First-principles data

r²SCAN and HSE06 run on CuMg2TeO6 (P1) (remark: signs depend on the cell's orientation) finished: e31 = 0.12 C/m², e32 = 0.51 C/m², e33 = -0.31 C/m², e34 = -0.67 C/m², e35 = 0.17 C/m², e36 = -0.10 C/m²
r²SCAN+rVV10 and r²SCAN run on PtS2 (P63mc) (remark: signs depend on the cell's orientation) finished: e15 = 0.16 C/m², e31 = 0.06 C/m², e33 = 0.18 C/m²
DFT-r2SCAN run on LiAlSe2 (Pna21) (remark: signs depend on the cell's orientation) finished: e15 = -0.11 C/m², e24 = -0.07 C/m², e31 = -0.11 C/m², e32 = -0.14 C/m², e33 = 0.23 C/m²
DFT-r2SCAN run on wurtz-stannite Li2CdSiS4 (remark: signs depend on the cell's orientation) finished: e15 = -0.17 C/m², e24 = -0.15 C/m², e31 = -0.17 C/m², e32 = -0.23 C/m², e33 = 0.35 C/m²
r²SCAN+U and HSE06 run on Zn2FeWO6 (P1) (remark: signs depend on the cell's orientation) finished: e21 = 0.18 C/m², e22 = 0.05 C/m², e23 = 0.13 C/m², e24 = 0.40 C/m², e25 = 0.01 C/m², e26 = 0.25 C/m²
DFT-r2SCAN run on YAgCr2O8 (I-4) (remark: signs depend on the cell's orientation) finished: e14 = 0.00 C/m², e15 = 0.03 C/m², e31 = 0.05 C/m², e36 = 0.16 C/m²
DFT-r2SCAN run on TiFeRuSi (F-43m) (remark: signs depend on the cell's orientation) finished: e14 = 0.02 C/m²
r²SCAN+U and HSE06 run on ZnCoCr4O8 (F-43m) (remark: signs depend on the cell's orientation) finished: e14 = -0.02 C/m²
r²SCAN+rVV10 and r²SCAN run on BeSiSb2 (I-42d) (remark: signs depend on the cell's orientation) finished: e14 = -0.09 C/m², e36 = -0.08 C/m²